Compound; Space group; Functional; Result
Al2As2Ga4P3Sb; Cm; PBE; "unit cell volume 555.0 Å³; number of atoms in the cell 24"
ScSe2Y; Cm; HSE06; "conventional cell volume 176.3 Å³; number of formula units Z 2"
ordered BaTe0.5Se1.5; C2; r²SCAN+rVV10; "unit cell volume 788.6 Å³; number of atoms in the cell 24"
S8SiSn6; F-43m; r²SCAN+rVV10; "cell volume 1842 Å³; number of formula units Z 4"
C5H5NS3; P-1; PET-OMat-S+D3(BJ) (machine-learned potential); "cell volume V 352.3 Å³; number of formula units Z 2"
Hf3In2Lu2O12; P-1; r2SCAN; unit cell volume (19 atoms) 237.5 Å³
CaIr3Sn2; P6/mmm; r2SCAN; "unit cell volume (Z = 1) 118.7 Å³; volume per atom 19.78 Å³"
Ag2CuTaTe4; P-42m; MS1; "cell volume V 238.9 Å³; number of formula units Z 1"
MoSiSn; P3212; r²SCAN+D3(BJ); unit-cell volume (9 atoms) 145.5 Å³
TlP5; Pmc21; r2SCAN; "conventional cell volume 570.5 Å³; number of formula units Z 4"
MgTi2O5 (magnesium dititanate); Cmc21; r2SCAN; unit cell volume (Z = 4) 362.2 Å³
Ba2BiBr; R-3m; r2SCAN; "volume of the unit cell (hexagonal axes) 522.7 Å³; number of atoms in the cell 12"
CdHgSeTe; R3m; RPBE; volume of the conventional unit cell (hexagonal axes, 12 atoms) 415.6 Å³
ordered CaZr0.5Hf0.5O3; Fm-3m; PBEsol; unit cell volume (40 atoms) 543.9 Å³
AsCuIn2Se2; I-4m2; MACE-MPA-0 (machine-learned potential); unit cell volume (Z = 2) 322.3 Å³
AlInN4Sc2; R-3m; PBE; "cell volume V (hexagonal axes) 268.1 Å³; number of formula units Z 3"
Fe2Lu2NP2; C2/m; r2SCAN; "conventional cell volume 210.4 Å³; number of formula units Z 2; volume per atom 15.03 Å³"
MoRu3Si2; P4/mmm; PET-OMAD-S (machine-learned potential); "unit cell volume 77.62 Å³; number of formula units Z 1"
NaCl-type lanthanum monoantimonide; -; PBE; "unit-cell volume 280.7 Å³; number of atoms in the cell 8; volume per atom 35.08 Å³"
Ag2KPS4; I-42m; MS2; unit-cell volume (16 atoms) 361.6 Å³
Bi2MnTe4; R-3m; vdW-DF-cx; "volume of the unit cell (hexagonal axes) 665.6 Å³; number of formula units Z 3; volume per atom 31.70 Å³"
ordered Zr0.5Ti0.5N; R3m; PET-MAD-S 1.6 (machine-learned potential); cell volume (hexagonal axes, 12 atoms) 162.5 Å³
CrO6Ti2; C2/m; r²SCAN+U; "volume of the unit cell 191.2 Å³; number of formula units Z 2"
HfZr2TiSe8; P-4m2; PBE; unit cell volume (12 atoms) 282.4 Å³
CuPt-ordered In0.5Ga0.5As; R3m; PBEsol; "volume of the conventional unit cell (hexagonal axes, 12 atoms) 306.3 Å³; volume per atom 25.53 Å³"
Hf2PbSi; Pmn21; PBE; "unit cell volume 168.7 Å³; number of formula units Z 2; volume per atom 21.08 Å³"
hawleyite (cadmium(II) sulfide); -; RPBE+D3; "volume of the conventional unit cell (Z = 4) 203.2 Å³; volume per atom 25.40 Å³"
AcB2O6Y; C2/c; r2SCAN; "cell volume 499.2 Å³; number of atoms in the cell 40"
cubic germanium(II) telluride; -; PBEsol; unit cell volume (Z = 4) 204.6 Å³
In2Rh3Zn; P4/mmm; r2SCAN; "conventional cell volume (Z = 1) 92.22 Å³; volume per atom 15.37 Å³"
MoZrN2; P4/mmm; vdW-DF; "unit cell volume (4 atoms) 46.36 Å³; volume per atom 11.59 Å³"
BiSbTl2; I-42d; LDA; "volume of the conventional unit cell 588.1 Å³; number of atoms in the cell 16; volume per atom 36.76 Å³"